First-principles data

DFT (PBEsol) predicts that Bi2Ca4O2Sr (space group Pmm2, no. 25) has a unit cell volume of 221.1 Å³ and a number of formula units Z of 1.
r2SCAN+rVV10 gives In3Pu2Te6U (space group C2/m, no. 12) a unit cell volume of 833.3 Å³, a number of atoms in the cell of 24 and a volume per atom of 34.72 Å³.
DFT (r2SCAN) predicts that ScCoSi (space group P4/nmm) has a unit cell volume of 90.18 Å³ and a number of formula units Z of 2.
DFT (r2SCAN) gives GeSb2Te4 (space group I-4m2) a unit cell volume (Z = 2) of 445.0 Å³.